DFT results

1. diamond (C), +2.4% [111] uniaxial strain, lateral dimensions fixed: GGA-PBEsol energy relative to the unstrained cell 11.20 meV/atom, uniaxial stress, positive in tension 27.05 GPa
2. GaAl4N2P3 [I-4m2], -0.8% equibiaxial strain in (001): GGA-PBEsol energy relative to the unstrained cell 0.989 meV/atom, mean in-plane stress, positive in tension -1.268 GPa
3. PbSi2CGe2 [P3m1], +1% biaxial strain in the (11-20) plane: PET-OMat-S (machine-learned potential) energy relative to the unstrained cell 2.081 meV/atom, mean in-plane stress, positive in tension 1.554 GPa
4. tetragonal perovskite SrSnO3, -1.5% equibiaxial strain in (001): GGA-PBEsol energy relative to the unstrained cell 5.570 meV/atom, mean in-plane stress, positive in tension -4.307 GPa
5. Ge2MnTe4 [R-3m], +1% equibiaxial strain in (0001): rev-vdW-DF2 (remark: doubtful) energy relative to the unstrained cell 1.159 meV/atom
6. sphalerite-type CdTe, shear strain of +3.38% between the [001] and [110] directions: bond-order (force field) energy relative to the unstrained cell 2.400 meV/atom, shear stress 0.667 GPa
7. Cu3PS4 [Pmn21], -1% biaxial strain in the (010) plane: GGA-PBEsol energy relative to the unstrained cell 1.694 meV/atom, mean in-plane stress, positive in tension -1.625 GPa
8. BiIn2SbTe6 [Cm], +4.5% shear strain between [100] and [010]: r2SCAN+D3(BJ) energy relative to the unstrained cell 1.790 meV/atom, shear stress 0.385 GPa